[DFT (r2SCAN)] Ce3Si6N11 [P4bm, tetragonal]: 2p orbital population per N atom (occupied states) = 4.4, occupied N 2p band center relative to the valence band maximum = -4.97 eV
[DFT (r2SCAN)] LaNa2SbS4 [Imma, orthorhombic], 121Sb Mössbauer effect: Sb isomer shift δ (vs. InSb) = -8.98 mm/s, signed quadrupole coupling constant (QCC) of Sb = 0.59 mm/s, principal EFG component V_zz at the Sb site = -1.34 ×10²¹ V/m², asymmetry parameter η of the Sb EFG tensor = 0.00
[r2SCAN + spin-orbit coupling] K2WO4 [C2/m], electrons: Seebeck coefficient at 600 K and a carrier concentration of 1e+18 cm⁻³ = -534 uV/K, Seebeck coefficient at 600 K and a carrier concentration of 1e+19 cm⁻³ = -339 uV/K, Seebeck coefficient at 600 K and a carrier concentration of 1e+20 cm⁻³ = -165 uV/K, Seebeck coefficient at 600 K and a carrier concentration of 1e+21 cm⁻³ = -66 uV/K
[HSE06 + spin-orbit coupling] ZrPO4F [C2/c, monoclinic], holes in the valence band (remark: The holes are so heavy that they may hop rather than move in bands, which the calculation assumes): maximum PF/τ at 300 K = 17 ×10¹⁰ W/(m K² s), maximum PF/τ at 600 K = 24 ×10¹⁰ W/(m K² s), maximum PF/τ at 900 K = 27 ×10¹⁰ W/(m K² s)
[DFT (r2SCAN)] TmPrS3 [P21/m, monoclinic]: average volume per atom = 23.0 Å³/atom
[r2SCAN+rVV10] SrMg2Bi2 [P-3m1], at 600 K: median mean free path (MFP) of heat-conducting phonons = 21 nm, thermal-conductivity-weighted median phonon group velocity = 1.6 km/s, κ-weighted median phonon relaxation time = 13 ps
[DFT (r2SCAN)] FeB-type MnB [Pnma, orthorhombic]: elastic stiffness constant C44 = 228 GPa, elastic stiffness constant C55 = 186 GPa, elastic stiffness constant C66 = 230 GPa
[DFT (r2SCAN)] V3MnS8 [P63mc, hexagonal], temperature: 300 K: frequency at 50% cumulative lattice thermal conductivity for 100 nm grains = 58 cm^-1, frequency at 90% cumulative lattice thermal conductivity for 100 nm grains = 109 cm^-1
[DFT (r2SCAN)] BiInF6 [R-3]: K_0 = 11 GPa
[r2SCAN+rVV10] C6H18Cl4P2Si [P21/c, monoclinic]: distance to the convex hull = 3 meV/atom, energy of cohesion = 3.83 eV per atom, density = 1.59 g/cc
[DFT (r2SCAN)] Cr3CoN [Cmcm]: mean Bader charge on chromium atoms = 0.80 e, mean Bader charge on cobalt atoms = -0.80 e, mean Bader charge on nitrogen atoms = -1.61 e
[PET-OMat-S (machine-learned potential)] Al3Ni2PdHf3 [P-62m, hexagonal]: Hill shear modulus = 51.53 GPa, aggregate Young's modulus Y (VRH) = 137.4 GPa, C11 = 209.2 GPa, C12 = 81.97 GPa, C13 = 127.7 GPa, C33 = 148.1 GPa
[r2SCAN+U] Ag2Mn(BO3)2 [R-3]: principal EFG component V_zz at the Ag site = -2.31 ×10²¹ V/m², asymmetry parameter η of the Ag EFG tensor = 0.00, principal EFG component V_zz at the Mn site = 0.32 ×10²¹ V/m², asymmetry parameter η of the Mn EFG tensor = 0.00, abs(C_Q) for Mn = 2.54 MHz, highest NQR transition frequency for Mn = 0.761 MHz
[DFT (r2SCAN)] V2Ni5Pt5 [C2/m]: site-resolved magnetic moment (V) = -0.77 Bohr magnetons
[DFT (r2SCAN)] Y2MgHfO6 [P21/c]: principal EFG component V_zz at the Y site = -9.04 ×10²¹ V/m², asymmetry parameter η of the Y EFG tensor = 0.79, principal EFG component V_zz at the Mg site = 0.84 ×10²¹ V/m², asymmetry parameter η of the Mg EFG tensor = 0.19, abs(C_Q) for Mg = 4.04 MHz, highest NQR transition frequency for Mg = 1.20 MHz
[r2SCAN+rVV10] InBa2Sb2 [Cmc21, orthorhombic]: imaginary dielectric function ε_2 (interband only) at 0.5 eV = 4.3, imaginary dielectric function ε_2 (interband only) at 0.75 eV = 3.7, imaginary dielectric function ε_2 (interband only) at 1 eV = 6.7, imaginary dielectric function ε_2 (interband only) at 1.25 eV = 6.9, imaginary dielectric function ε_2 (interband only) at 1.5 eV = 8.0, imaginary dielectric function ε_2 (interband only) at 2 eV = 7.2
[DFT (r2SCAN)] CuGaRhO4 [P4122]: mean Cu on-site force constant = 98 N/m, mean Ga on-site force constant = 253 N/m, mean Rh on-site force constant = 531 N/m, mean O on-site force constant = 224 N/m
[DFT (r2SCAN)] weberite-type La3TaO7 [Cmcm], neutral La vacancy, La-rich: ΔE_f = 12.31 eV
[DFT (r2SCAN)] ScSe2 [C2/m, monoclinic], temperature: 300 K: median mean free path (MFP) of heat-conducting phonons = 29 nm, thermal-conductivity-weighted median phonon group velocity = 2.5 km/s, κ-weighted median phonon relaxation time = 10 ps
[r2SCAN+U] Cs2NaMnO4 [P21/m]: mean Bader charge on cesium atoms = 0.85 e, mean Bader charge on sodium atoms = 0.88 e, mean Bader charge on manganese atoms = 1.93 e, mean Bader charge on oxygen atoms = -1.13 e
[SCAN0] Sr3PCl3 [Pm-3m, cubic]: theoretical minimum vertical band gap = 3.364 eV
[DFT (r2SCAN)] Cr4GaSe8 [F-43m, cubic]: mean Ga on-site force constant = 137 N/m, mean Cr on-site force constant = 138 N/m, mean Se on-site force constant = 121 N/m
[r2SCAN+U+rVV10] MnLiRbCl4 [P21/m, monoclinic]: electron effective mass m_n* (density of states) = 7.2 m_e, N_C (300 K) = 4.8e+20 cm^-3, splitting between the lowest CB and the next like-spin CB = 0.03 eV, hole eff. mass = 14 m_e, hole density-of-states effective mass = 13 m_e, valence band effective density of states N_v at 300 K = 1.2e+21 cm^-3
[DFT (r2SCAN)] K2AuO2 [I4/mmm]: m_e* = 8.30 m_e